DFT results

With r²SCAN with HSE06 band edges, we obtain for PdH on ZnO(000-1) (remark: this method failed its lab check) an n-type Schottky barrier of 0.31 eV and a p-type Schottky barrier of 2.19 eV.
Calculations on P6/mmm LaGa2(0001) on R-3c Ga2O3(0001) with r²SCAN+rVV10 with HSE06 band edges (remark: this method failed a lab check: a barrier's change between two metals on one substrate) yield an n-type Schottky barrier of -0.03 eV and a p-type Schottky barrier of 4.67 eV.
With r²SCAN+rVV10 with HSE06 band edges, we obtain for the interface between Nb(110) and BeAl2O4(100) an n-type Schottky barrier of 4.28 eV.
With r²SCAN with HSE06 band edges, we obtain for the Lu3Si5–AlP(110) interface (remark: this method failed a lab check: a barrier's change between two contacts on one III–V crystal; this method failed a lab check: a barrier's change between two nitrides or other such compounds on Si or Ge) an n-type Schottky barrier of 0.57 eV and a p-type Schottky barrier of 1.69 eV.
With r²SCAN+rVV10 with HSE06 band edges, we obtain for the orthorhombic NiGe(011)/rhombohedral MgPSe3(0001) contact (remark: this method failed a lab check: a barrier's change between two metals on one substrate) an n-type Schottky barrier of 0.77 eV and a p-type Schottky barrier of 2.23 eV.
With r²SCAN+rVV10 with HSE06 band edges, we obtain for the cubic ZrRu(100)/rhombohedral KLaO2(10-14) contact (remark: this method failed a lab check: a barrier's change between two metals on one substrate) an n-type Schottky barrier of 2.14 eV and a p-type Schottky barrier of 2.99 eV.
With r²SCAN+rVV10 with HSE06 band edges, we obtain for the monoclinic MoO2(010)/cubic CdTe(100) contact (remark: this method failed a lab check: a barrier's change between two metals on one substrate) an n-type Schottky barrier of 0.33 eV and a p-type Schottky barrier of 0.96 eV.
Calculations on the RhSn2–3C-SiC(110) interface with r²SCAN with HSE06 band edges (remark: this method failed its lab check) yield an n-type Schottky barrier of 0.57 eV and a p-type Schottky barrier of 1.65 eV.
Calculations on the YRh2–GaN(000-1) interface with r²SCAN with HSE06 band edges (remark: this method failed its lab check) yield an n-type Schottky barrier of -0.06 eV and a p-type Schottky barrier of 3.21 eV.
Calculations on amorphous SiO2 on 4H-SiC with r²SCAN with hybrid band edges (remark: a learned potential made the glass; this method failed a lab check: barrier for electrons) yield a conduction band discontinuity (barrier for electrons) of 3.17 eV. In experiments on the interface of SiO2 with SiC (4H), the conduction band offset is 2.7 eV (SiO2's edge is the higher, (0001) face, internal photoemission).
Calculations on the hexagonal WC(10-10)/cubic BaSnO3(100) contact with r²SCAN+rVV10 with HSE06 band edges (remark: this method failed a lab check: a barrier's change between two metals on one substrate) yield an n-type Schottky barrier of -0.254 eV and a p-type Schottky barrier of 2.84 eV.
Calculations on the IrGe–CdSe(0001) interface with r²SCAN with HSE06 band edges (remark: this method failed a lab check: a barrier's change between two contacts on one III–V crystal; this method failed a lab check: a barrier's change between two nitrides or other such compounds on Si or Ge) yield an n-type Schottky barrier of -0.177 eV and a p-type Schottky barrier of 1.59 eV.
With r²SCAN+rVV10 with HSE06 band edges, we obtain for the cubic HfN(100)/triclinic HfZrO4(001) [baddeleyite (001)] contact (remark: this method failed a lab check: a barrier's change between two metals on one substrate) an n-type Schottky barrier of 0.47 eV and a p-type Schottky barrier of 4.90 eV.
Calculations on the C11b TaNi2(001)/rhombohedral AgScO2(01-12) contact with r²SCAN+rVV10 with HSE06 band edges (remark: this method failed a lab check: a barrier's change between two metals on one substrate) yield an n-type Schottky barrier of 1.05 eV and a p-type Schottky barrier of 2.47 eV.
With r²SCAN+rVV10 with HSE06 band edges, we obtain for the orthorhombic NiSi(011)/trigonal CaZn2As2(10-11) contact (remark: this method failed a lab check: a barrier's change between two metals on one substrate) an n-type Schottky barrier of 0.897 eV and a p-type Schottky barrier of 0.317 eV.
With r²SCAN+rVV10 with HSE06 band edges, we obtain for the hexagonal Be(0001)/cubic SiC2N4(111) contact (remark: this method failed a lab check: a barrier's change between two metals on one substrate) an n-type Schottky barrier of 2.44 eV and a p-type Schottky barrier of 3.12 eV.